Within r2SCAN, BaMgRhGa2 [P4/mmm, no. 123] is found to have a plasma frequency ωp of 2.81 eV, a r.m.s. Fermi speed of 3.63 ×10⁵ m/s, a ρ0λ product of 25.4 ×10⁻¹⁶ Ω m², an ωp,min of 2.55 eV, a largest intraband plasma frequency of 2.93 eV and an electrical resistivity times electron mean free path (ρ·λ) for transport along the best axis of 23.6 ×10⁻¹⁶ Ω m².

Ba2InIrO6 [Fm-3m, no. 225] was studied in r2SCAN, where its plasma frequency ωp equals 1.09 eV, its r.m.s. Fermi speed equals 1.40 ×10⁵ m/s, its ρ0λ product equals 68.8 ×10⁻¹⁶ Ω m² and its transport spin polarisation equals -100 %.